Calculated properties

Q: What does HSE06 give for a nitrogen dopant on an oxygen site in Rb2Li2SiO4 (P-1) (site 2i at 0.14 0.36 0.61)?
A: The (+/2+) defect level above the top of the valence band is 0.41 eV, the (+/2+) defect level below the bottom of the conduction band is 5.32 eV, the (0/+) defect level above the top of the valence band is 1.00 eV, the (0/+) defect level below the bottom of the conduction band is 4.73 eV, the (-/0) defect level above the top of the valence band is 2.85 eV and the (-/0) defect level below the bottom of the conduction band is 2.88 eV.

Task: estimate the r²SCAN result for LiMgPtAl (F-43m).
Answer: Li–Al nearest-neighbor distance 2.68 Å, Li–Mg nearest-neighbor distance 2.68 Å and Mg–Pt nearest-neighbor distance 2.68 Å

Q: What does r2SCAN+D3(BJ) give for CdAt2 (P-3m1)?
A: The mean atomic volume is 38.9 A^3/atom.

Task: estimate the r2SCAN+U result for InWO4 (Cmmm) (at 300 K).
Answer: κ_lat 27 W m⁻¹ K⁻¹, lattice thermal conductivity without isotope scattering 28 W m⁻¹ K⁻¹, lattice contribution to the thermal conductivity with 100 nm grains 16 W m⁻¹ K⁻¹, thermal diffusivity α (lattice only) 11 mm²/s, isochoric volumetric heat capacity 2.59 MJ/(m³ K) and heat-capacity-weighted anharmonic linewidth-to-frequency ratio in percent 1.2

Task: estimate the r²SCAN result for BaMgAg2In (I-4m2).
Answer: a-axis lattice constant 4.573 Å and length of lattice vector c 12.72 Å

Q: What does r2SCAN+rVV10 give for MgSb2F12 (C2)?
A: The second-order elastic constant C46 is -3.0 GPa.

Task: estimate the PBEsol result for spinel GaV2O4 (Fd-3m).
Answer: D_calc 5.48 g/cm³, energy relative to competing phases 71 meV atom⁻¹ and density of states at the Fermi level 0.45 per eV per atom

Task: estimate the r2SCAN+rVV10 result for LiAg2Al (Fm-3m).
Answer: smallest principal plasma frequency 8.62 eV, free-carrier plasma frequency along the direction where it is highest 8.62 eV, a-axis plasma frequency 8.62 eV, ω_p,b 8.62 eV, c-axis plasma frequency 8.62 eV and square root of the Fermi-surface average of v_F² 13.04 10⁵ m/s

Task: estimate the r²SCAN result for Pb3O5 (Cmce).
Answer: hole effective mass along the a axis 5.4 m0, c-axis hole mass m_h,c 9.6 m0 and hole mass along the b-axis 15 m0

Q: What does HSE06 give for Fe2KSe2 (I4/mmm)?
A: The net magnetic moment μ is 1.40 μB per atom.

Task: estimate the MACE-MPA-0 (machine-learned potential) result for a (001)-oriented surface of Co5Pt6Ni (Immm) (5.6 Å film).
Answer: surface formation energy 2.10 J m⁻²

Q: What does r²SCAN give for KOs(PO4)2 (R-3)?
A: The number of electrons in occupied 2p states per O atom is 5.0 and the mean energy of the filled oxygen 2p states measured from the valence band edge is -3.94 eV.

Task: estimate the r²SCAN result for Sb3AsS6 (Pmc21).
Answer: mean atomic volume 25.4 A^3/atom

Q: What does r²SCAN give for MnP-type IrSi?
A: The D_calc is 12.95 g/cm³, the energy relative to competing phases is -28 meV atom⁻¹, the cohesive energy of the solid is 6.63 eV per atom and the density of states at the Fermi level is 0.35 per eV per atom.
Measurements on it find a density of 13.067 g/cm³ (MnP type, X-ray density).

Task: estimate the r2SCAN with the coupling to phonons result for Sc8GaS4 (I4/m).
Answer: electronic heat capacity coefficient calculated with r2SCAN, after any correction for spin-orbit interaction 15.56 mJ/(mol K²)

Task: estimate the r²SCAN result for α-Cd3P2 (P4_2/nmc).
Answer: number of electrons in occupied 4d states per Cd atom 10, mean energy of the filled cadmium 4d states measured from the valence band edge -8.80 eV, number of electrons in occupied 3p states per P atom 4.7 and mean energy of the filled phosphorus 3p states measured from the valence band edge -2.50 eV

Task: estimate the r2SCAN+rVV10 shifted to the HSE06 gap result for AcMgGeBr (R-3m).
Answer: calculated absorption onset relative to the band gap 0.21 eV, photon energy at which the direct absorption coefficient reaches 10 μm⁻¹ 2.08 eV, linear absorption coefficient (direct transitions, 589 nm) 12 per μm and ideal solar cell efficiency for a 0.5 μm thick absorber with direct absorption only 25.8 %

Q: What does HSE06 give for the (010) surface of LiLa2SbO6 (P21/c) (ending in O over O, from the bulk band edges)?
A: The valence band maximum below the vacuum level is 7.38 eV.

Q: What does r²SCAN give for AgGaGeO4 (I-4)?
A: The frequency of the strongest IR mode is 790 cm⁻¹, the integrated molar absorption coefficient of the strongest IR band is 1117 km/mol, the ΣI_IR is 3675 km/mol and the highest polar LO phonon frequency is 850 cm⁻¹.

Q: What does r2SCAN+rVV10 give for C6H12ClNO2 (P2_1)?
A: The number of electrons in occupied 2p states per C atom is 2.8, the mean energy of the filled carbon 2p states measured from the valence band edge is -4.37 eV, the number of electrons in occupied 1s states per H atom is 0.7, the mean energy of the filled hydrogen 1s states measured from the valence band edge is -4.87 eV, the number of electrons in occupied 2p states per O atom is 4.7 and the mean energy of the filled oxygen 2p states measured from the valence band edge is -3.42 eV.

Q: What does r²SCAN give for Pr2Ni2Sn (Immm) (remark: metallic, and in good metals electrons carry most of the heat)?
A: The electronic heat conductivity λ_e at room temperature by the Wiedemann–Franz–Lorenz law is 13 W m⁻¹ K⁻¹, the K/G is 3.22, the longitudinal elastic wave velocity (v_l) is 3.84 km/s, the shear sound velocity is 1.80 km/s, the average elastic wave velocity v_m is 2.03 km/s, the θ_Debye is 216 K and the minimum phonon thermal conductivity is 0.53 W m⁻¹ K⁻¹.

Q: What does r²SCAN give for the 193Ir Mössbauer spectrum of Ni5Ir4Ga4 (I4/m)?
A: The isomer shift at Ir nuclei with respect to a metallic Ir absorber is -0.22 mm/s.

Q: What does r2SCAN + SOC give for electrons in Ag2ZrTe3 (C2/m) (remark: The undoped crystal's own electrons and holes change the coefficient by 10 μV/K or more up to 10¹⁹ per cm³ at 600 K and up to 10²⁰ at 900 K, and the second set's often at heavier doping and lower temperature too. Those values, of which some even have their sign reversed, hang on the gap, and on giving electrons and holes the same relaxation time. r2SCAN usually makes a gap too narrow)?
A: The (S²σ/τ)_max at room temperature is 11 ×10¹⁰ W/(m K² s), the (S²σ/τ)_max at T = 600 K is 18 ×10¹⁰ W/(m K² s) and the (S²σ/τ)_max at T = 900 K is 21 ×10¹⁰ W/(m K² s).

Task: estimate the r2SCAN+rVV10 result for Fm-3m Rh(111) on Pm-3m YbPd(111).
Answer: interfacial work of separation 3.40 J m⁻² and shortest film–substrate distance 2.68 Å